{"compound": "CuInSeS", "space_group": "C2", "system": "P1 order with 50% unlike pairs", "method": "HSE06", "remark": "doubtful: it includes the strain energy of another functional's geometry", "total-energy difference E − E(ordered Cc) [meV per atom]": 76.35}